Simulation summary

TaSeS (space group R3m) by r2SCAN+rVV10 => C11 186 GPa, C12 58.6 GPa, C13 8.1 GPa, C33 49.8 GPa, C44 13.4 GPa, C14 3.8 GPa
Mg7NiSi4O16 (space group P-1) by r2SCAN+U => C24 0.0 GPa, C25 0.1 GPa, C26 -0.2 GPa, C34 0.0 GPa, C35 -0.5 GPa, C36 0.5 GPa